First-principles data

| compound | symmetry | functional | remark | result |
|---|---|---|---|---|
| Ag2Sn3PbAs6 | P1, No. 1 | HSE | - | conventional cell volume (12 atoms) 339.0 Å³ |
| La4CuAl3 | P4/mmm | r²SCAN | - | conventional cell volume (Z = 1) 214.4 Å³ |
| Cd2SrS3 | Immm, No. 71 | PET-MAD-S 1.6 (machine-learned potential) | - | conventional cell volume (12 atoms) 271.4 Å³; volume per atom 22.62 Å³ |
| Hf6HgPb2 | P-62m, No. 189 | HSE | - | conventional cell volume (9 atoms) 203.0 Å³ |
| AlSi2Te | P-3m1 | r2SCAN+D4 | - | conventional cell volume 202.5 Å³; number of atoms in the cell 8; volume per atom 25.31 Å³ |
| Pb6Y2HfSn2Te13 | P-1, No. 2 | r2SCAN+rVV10 | - | conventional cell volume 827.0 Å³; number of atoms in the cell 24 |
| PtTeSe | P3m1, No. 156 | WC | doubtful: it relaxed to a cell whose proportions differ from the given one's by over 8% | conventional cell volume 65.58 Å³; number of atoms in the cell 3 |
| Zr4SeS3 | P-6m2, No. 187 | r²SCAN | - | conventional cell volume 147.5 Å³; number of formula units Z 1 |
| Ca3STe2 | P-3m1, No. 164 | GGA-PBEsol | - | conventional cell volume (6 atoms) 167.5 Å³ |
| Y3Pt2AgIn3 | P-62m | MACE-MPA-0 (machine-learned potential) | - | conventional cell volume 203.4 Å³; number of atoms in the cell 9 |
| LaYIrO5 | Pnma, No. 62 | r²SCAN | - | conventional cell volume (32 atoms) 464.6 Å³ |
| La2IBr2 | C2/m, No. 12 | HSEsol | - | conventional cell volume 702.8 Å³; number of atoms in the cell 20 |
| PbBi2Te4 | I-4m2, No. 119 | LDA | - | conventional cell volume 483.5 Å³; number of formula units Z 2; volume per atom 34.54 Å³ |
| sodium monoxide | P42/mnm, No. 136 | r2SCAN+rVV10 | - | conventional cell volume 97.06 Å³; number of formula units Z 2 |
| LiNbN2 | Pmma, No. 51 | r²SCAN | - | conventional cell volume (8 atoms) 92.80 Å³; volume per atom 11.60 Å³ |
| V5B6 | Cmmm, No. 65 | GGA-PBEsol | - | conventional cell volume (Z = 2) 187.8 Å³ |
| VWMoPd | I4mm, No. 107 | PET-MAD-S 1.6 (machine-learned potential) | - | conventional cell volume (Z = 8) 481.7 Å³ |
| Ca4RuN4 | P-1, No. 2 | HSE | - | conventional cell volume 273.7 Å³; number of formula units Z 2; volume per atom 15.21 Å³ |
| BaBeSi2O6 | P21, No. 4 | r²SCAN | - | conventional cell volume 243.2 Å³; number of atoms in the cell 20 |
| Sr2BiH2 | I4/mmm, No. 139 | HSE | - | conventional cell volume 234.6 Å³; number of atoms in the cell 10 |
| InScO3 | R3c, No. 161 | SevenNet-0 (machine-learned potential) | - | conventional cell volume (hexagonal axes) 379.1 Å³; number of atoms in the cell 30 |
| Au2Cu3In | P-6m2, No. 187 | HSE | - | conventional cell volume (6 atoms) 96.83 Å³; volume per atom 16.14 Å³ |
| SrAu2SnSe4 | I222 | r²SCAN | - | conventional cell volume 460.2 Å³; number of atoms in the cell 16; volume per atom 28.76 Å³ |
| NaNiF2 | P4/mmm, No. 123 | r²SCAN | - | conventional cell volume 47.32 Å³; number of atoms in the cell 4 |